## MoIrAl3 (I4mm)
r2SCAN results
remark: the magnetic order is undecided
magnetic moment: 0.29 μB per atom

## Ag16Mg7SnGe8O32 (I-4)
r2SCAN results
magnetic moment: 0.00 μB per atom

## Ti3V3C4 (P3m1)
mBEEF results
magnetic moment: 0.11 μB per atom

## manganese palladium indium arsenide (Mn2Pd4InAs) (R-3m, No. 166), on the lattice of Mn2Pd4InSb
PBEsol results
magnetic moment: 1.07 μB per atom